Within r2SCAN meta-GGA, BNiPt2 (#12) is found to have a volume of the unit cell of 195.5 Å³ and a number of formula units Z of 4.

At2HLa (#194) was studied in rVV10, where its volume of the unit cell (8 atoms) equals 255.8 Å³ and its volume per atom equals 31.97 Å³.

Cu2ICl3 (Pm) was studied in r2SCAN+U+rVV10, where its volume of the unit cell (6 atoms) equals 144.2 Å³ and its volume per atom equals 24.04 Å³.

orthorhombic silicon diarsenide (#55) was studied in r2SCAN+rVV10, where its volume of the unit cell (Z = 8) equals 558.7 Å³.

LiPtSnY (#216) was studied in DFT (PBE), where its volume of the unit cell equals 305.9 Å³ and its number of atoms in the cell equals 16.

Within PBE+D3(BJ), copper dichloride (#166) is found to have a volume of the unit cell (hexagonal axes, 9 atoms) of 175.6 Å³.

Within r2SCAN meta-GGA, Cu3La2Si5 (#72) is found to have a volume of the unit cell of 691.2 Å³, a number of formula units Z of 4 and a volume per atom of 17.28 Å³.

La2O6ScY (#187) was studied in r2SCAN meta-GGA, where its volume of the unit cell equals 196.8 Å³ and its number of formula units Z equals 1.

Within DFT (PBEsol), BiHf2KO6 (#38) is found to have a volume of the unit cell (Z = 2) of 278.4 Å³.

Within DFT-LDA, Sc3AlN4 (R-3m) is found to have a volume of the unit cell (hexagonal axes, 24 atoms) of 244.4 Å³.

C4H8N2O3 (P21) was studied in MACE-MPA-0+D3(BJ) (machine-learned potential), where its volume of the unit cell equals 283.8 Å³ and its number of formula units Z equals 2.

Br2Cl2MnNi (#12) was studied in rVV10, where its volume of the unit cell (Z = 2) equals 283.8 Å³.

CrF6Mg (#148) was studied in r2SCAN+rVV10, where its volume of the unit cell (hexagonal axes, 24 atoms) equals 276.0 Å³.

In2Se2S (I41/amd) was studied in r2SCAN+rVV10, where its volume of the unit cell (80 atoms) equals 2130 Å³.

D019 Ir3Mo was studied in r2SCAN meta-GGA, where its volume of the unit cell (Z = 2) equals 115.1 Å³.

Within DFT (PBEsol), Hf3Pt (#223) is found to have a volume of the unit cell (8 atoms) of 151.3 Å³.

Within PET-OMat-S (machine-learned potential), Cu2Sc (#141) is found to have a volume of the unit cell of 365.2 Å³ and a number of formula units Z of 8.

Within r2SCAN meta-GGA, hcp indium metal (#194) is found to have a volume of the unit cell of 53.03 Å³ and a number of atoms in the cell of 2.

Within DFT (PBEsol), CuScY (#129) is found to have a volume of the unit cell of 130.9 Å³ and a number of formula units Z of 2.

AlMgNbRu (#216) was studied in HSE06 hybrid DFT, where its volume of the unit cell (Z = 4) equals 244.0 Å³.

In2GaAs3 (P3m1) was studied in r2SCAN meta-GGA, where its volume of the unit cell equals 319.0 Å³ and its number of formula units Z equals 2.

Within r2SCAN meta-GGA, L12 Al3Lu (#221) is found to have a volume of the unit cell (Z = 1) of 71.96 Å³.

Al2N4SiZn (#121) was studied in optPBE-vdW, where its volume of the unit cell equals 170.1 Å³ and its number of atoms in the cell equals 16.

HgMg2S3 (#43) was studied in r2SCANh, where its volume of the unit cell equals 2263 Å³ and its number of formula units Z equals 16.